Computed values

Crystal  Symmetry  Functional  V/N [Å3/atom]
Zn2Pb3Te5  I-4m2, tetragonal  PET-OMAD-S+D3(BJ) (machine-learned potential)  36